DFT results

An O substitutional on N (ON) in a-Al₀.₅N₀.₅ (site mean, ε_F = ε_VBM, chemical potentials taken from the total energies of the O₂ and N₂ molecules) was studied in HSE06 (remark: this method failed its lab check in oxides; a learned potential made the glass; the carrier often lies away from the defect), where its formation energy (charge 0) equals -1.67 eV and its formation energy (charge -1) equals 1.15 eV.
Within r²SCAN shifted to the HSE06 gap, triclinic TaLu₃O₇ (space group P1̄) is found to have a refractive index at long wavelengths of 2.02, an electronic permittivity of 4.08, a refractive index at 589 nm of 2.05, a birefringence at long wavelengths of 0.054, a birefringence at 589 nm of 0.058 and a Abbe number of 42.
Within r²SCAN+rVV10, AuAsTe (space group Cm) is found to have an energy of formation of 0.01 eV/atom.
Within r²SCAN+rVV10, wurtzite-derived MoZn₃N₄ is found to have a density of 6.03 g/cm³, an energy above competing phases of -115 meV/atom and a cohesive energy of 4.17 eV/atom.
A Co substitutional on Mo (CoMo) in monoclinic MoErO₄F (space group P2₁/c) was studied in r²SCAN with HSE06 band edges, where its zero phonon line (hole capture at charge -2) equals 2.93 eV, its relaxation energy (hole capture at charge -2) equals 0.89 eV, its mean phonon energy (hole capture at charge -2) equals 71 meV, its lower bound on the Huang Rhys factor (hole capture at charge -2) equals 12.5, its classical barrier to nonradiative capture (hole capture at charge -2) equals 1.18 eV and its emission peak if radiative (hole capture at charge -2) equals 2.05 eV.
a film of tetragonal Y₂Ge₂O₇ (100) on hexagonal CdSe (101̄0) was studied in r²SCAN+rVV10, where its work of separation equals 0.929 J/m², its shortest distance across equals 2.16 Å and its interface dipole equals -0.0560 eV.
Within r2SCAN, monoclinic Zn₁₁CoHf (space group C2/m) is found to have a field gradient Vzz (Hf) of -10.4 ×10²¹ V/m², a field gradient's asymmetry (Hf) of 0.26, a quadrupole coupling size (Hf) of 844 MHz, a highest NQR line (Hf) of 180 MHz, a field gradient Vzz (Co) of 3.52 ×10²¹ V/m² and a field gradient's asymmetry (Co) of 0.35.
Within r²SCAN+rVV10 with HSE06 band edges, trigonal TiS₂ (0001) grown on 4H SiC (101̄0) is found to have a valence offset (film less substrate) of 1.59 eV and a conduction offset (film less substrate) of -0.940 eV.
La6OsPt2Cl3 (space group C2/m) was studied in r²SCAN+rVV10, where its states at the Fermi level equals 0.64 per eV per atom.
triclinic Tl₂B₄O₅(OH)₄·H₂O (space group P1̄) was studied in r2SCAN, where its energy above hull equals 5 meV/atom, its cohesive energy equals 4.99 eV/atom, its density equals 4.31 g/cm³ and its formation energy with spin-orbit coupling equals -1.734 eV/atom.
monoclinic Ti₅HfN₆ (space group C2/m) was studied in r2SCAN, where its shear modulus equals 188 GPa and its Young's modulus equals 462 GPa.
tetragonal PdLaSb₂ (space group P4/nmm) was studied in PBEsol+SOC, where its superconducting gap equals 1.1 meV, its gap spread equals 59 %, its London penetration depth equals 89 nm, its coherence length equals 29 nm, its Sommerfeld coefficient with phonon enhancement equals 18 mJ/(K² mol of formula units) and its states of both spins at Fermi level equals 0.77 per eV per atom.
the CdTe/Mg₀.₆₈₇₅Cd₀.₃₁₂₅Te heterojunction on CdTe(001) was studied in HSE06+SOC, where its electron barrier from the first layer into the second equals 0.618 eV, its hole barrier from the first layer into the second equals 0.429 eV, its computed first layer's gap equals 1.27 eV and its computed second layer's gap equals 2.31 eV.
Within vdW-DF3-opt1, trigonal Mn₄WNb (space group P3̄m1) is found to have a computed band gap of 0.00 eV.
Within r²SCAN+rVV10 shifted to the HSE06 gap, monoclinic In₂TlNaI₄ (space group P2/m) is found to have a computed onset above band gap of 0.23 eV, an onset of direct absorption at 10 per μm of 3.01 eV, a direct absorption at 589 nm of 0.90 per μm and an efficiency of an ideal solar cell 0.5 μm thick by direct absorption of 18.1 %.
monoclinic Bi₂Sn (space group C2/m) was studied in r²SCAN+rVV10, where its density equals 9.33 g/cm³.
orthorhombic calcium monosilicide (space group P2₁2₁2₁) was studied in HSE06, where its computed band gap equals 0.82 eV.
Neutral vanadium on the Rh site (14-fold site) in tetragonal Rh₅VSc₂B₂ (space group P4/mbm) (40-site supercell) was studied in PBEsol, where its density of states within about 0.4 eV of the Fermi level equals 0.545 states/eV per atom, its spin polarisation near the Fermi level equals 12.85 %, its net spin moment of the cell equals 1.079 μB and its largest spin moment on one atom equals 0.536 μB.
trigonal Sn₂In₇ (space group P3̄1m) ((112̄0) biaxial strain, ε = +1.6%) was studied in PET-OMat-S (machine-learned potential), where its lowest optical phonon at the zone centre (negative if imaginary) equals 17.54 cm⁻¹.
cubic GaCo₄Y (space group F4̄3m) was studied in PET-OMat-S (machine-learned potential), where its lowest optical phonon at the zone centre (negative if imaginary) equals 107.3 cm⁻¹.
Within r²SCAN+rVV10, the (010) surface of orthorhombic Ba₃P₄ (space group Fdd2) (terminated by BaP over BaP₂, from the bulk band edges) is found to have a surface ionization energy of 3.06 eV.
Electrons in BaCa2Ti2H14 (space group I4/mmm) was studied in r²SCAN+SOC, where its Seebeck coefficient at 600 K (doping 1e+18 per cm³) equals -598 μV/K, its Seebeck coefficient at 600 K (doping 1e+19 per cm³) equals -401 μV/K, its Seebeck coefficient at 600 K (doping 1e+20 per cm³) equals -211 μV/K and its Seebeck coefficient at 600 K (doping 1e+21 per cm³) equals -67 μV/K.
Within r²SCAN+rVV10, a film of tetragonal BaHCl (001) on hexagonal WSe₂ (0001) is found to have a work of separation of 0.236 J/m², a shortest distance across of 3.35 Å and an interface dipole of 0.116 eV.
Electrons in ZrOSe (space group P213) was studied in HSE06+SOC, where its Seebeck coefficient at 300 K (doping 1e+18 per cm³) equals -631 μV/K, its Seebeck coefficient at 300 K (doping 1e+19 per cm³) equals -433 μV/K, its Seebeck coefficient at 300 K (doping 1e+20 per cm³) equals -243 μV/K and its Seebeck coefficient at 300 K (doping 1e+21 per cm³) equals -93 μV/K.